Computed values

Calculations on monoclinic calcium chlorite (No. 12) with r²SCAN yield a magnetic moment per formula unit of 0.00 μB.
Calculations on cubic PdLi2Si (No. 216) with r²SCAN yield a magnetic moment of 0.00 μB/formula unit.
Calculations on hexagonal InLiN (No. 187) with r²SCAN yield a magnetic moment per formula unit of 0.00 μB.
With r²SCAN, we obtain for tetragonal CrFeSr2AsO3 (No. 129) a total spin moment per formula unit of 0.00 μB.
With r²SCAN, we obtain for Co2RhPt2 (P41212) a net moment per formula unit of 6.13 μB.
With r²SCAN, we obtain for rhombohedral Ru2ScLaO6 (No. 146) (remark: another spin order may be lower) a magnetic moment of 2.0 μB/formula unit.
Calculations on CrMnF6 (R-3) with r²SCAN (remark: other calculations of this phase find no net moment) yield a magnetic moment of 1.00 μB per formula unit.
With r²SCAN, we obtain for triclinic Ti2CsSbO6 (No. 2) a magnetic moment per formula unit of 0.00 μB.
With r2SCAN+rVV10, we obtain for orthorhombic InBiTe (No. 62) a magnetic moment per formula unit of 0.00 μB.
With r²SCAN, we obtain for La2W3Mo2N9 (P4/mmm) a total spin moment per formula unit of 0.00 μB.
With r2SCAN+U, we obtain for tetragonal Ni5NaK9O10 (No. 79) a net magnetic moment per formula unit of 0.00 μB.
Calculations on orthorhombic lithium hydroxide (No. 26) with r2SCAN+rVV10 yield a total spin moment of 0.00 μB per formula unit.
Calculations on cubic silver niobate (No. 227) with r²SCAN yield a net magnetic moment of 0.00 μB per formula unit.
Calculations on orthorhombic Sn3Ni2La3 (No. 63) with r2SCAN+rVV10 yield a net magnetic moment of 0.00 μB/formula unit.
With GGA-PBE, we obtain for V9Fe3Ga4 (Pm) a total spin moment of 0.02 μB per formula unit.
With r²SCAN, we obtain for monoclinic SnZnLi2S4 (No. 7) a net moment of 0.00 μB/formula unit.
Calculations on tetragonal ScS2H (No. 109) with HSEsol yield a net magnetic moment of 0.00 μB per formula unit.
With r2SCAN+rVV10, we obtain for MoTe (P63/m) a magnetic moment of 0.00 μB/formula unit.
With r²SCAN, we obtain for tetragonal BiPb5Ba2 (No. 139) a magnetic moment of 0.00 μB/formula unit.
With MS1, we obtain for tetragonal Ga2Cr2Y (No. 139) a magnetic moment of 0.00 μB per formula unit.
Calculations on orthorhombic AgNaO2 (No. 62) with r²SCAN yield a total spin moment per formula unit of 0.00 μB.
With GGA-PBE, we obtain for orthorhombic CoFeF4 (No. 65) (remark: another spin order may be lower) a magnetic moment of 1.37 μB/formula unit.
With r²SCAN, we obtain for triclinic NaGe28MoTe6Se24 (No. 1) (remark: the magnetic order is undecided) a net moment of 3.0 μB per formula unit.
Calculations on Rb7NbAs4 (Pmn21) with r2SCAN+rVV10 yield a net magnetic moment of 0.00 μB/formula unit.
Calculations on orthorhombic Mn2BiSbO6 (No. 63) with r²SCAN yield a magnetic moment of 0.00 μB per formula unit.
With r²SCAN, we obtain for ErPd2In (Fm-3m) (remark: 4f moments left out) a net moment of 0.00 μB/formula unit.
With r2SCANh, we obtain for C15 LaPt2 (Fd-3m) a net moment per formula unit of 0.00 μB.
Calculations on LiTlMn2Cl6 (C2/c) with r2SCAN+U+rVV10 yield a total magnetic moment of 0.00 μB per formula unit.
Calculations on Bi3SbO7 (P-1) with HSE yield a net magnetic moment of 0.00 μB per formula unit.
Calculations on cubic PaCsO3 (No. 221) with r2SCAN+rVV10 yield a total magnetic moment per formula unit of 0.00 μB.
Calculations on Cu7NiO8 (R-3m) with PBE+U (remark: another spin order may be lower) yield a total magnetic moment of 1.34 μB/formula unit.
With GGA-PBEsol, we obtain for tetragonal Ir6CrTi (No. 123) (remark: another spin order may be lower) a magnetic moment of 0.53 μB/formula unit.